Simulation summary

[DFT-r2SCAN] copper(I) gallium oxide (CuGaO2) (Pna2_1), Pb_Ga, on 1 of 8 sublattice sites: mean distance from the doped site to its 4 nearest neighbours = 2.617 Å, change in volume per atom = 4.357 %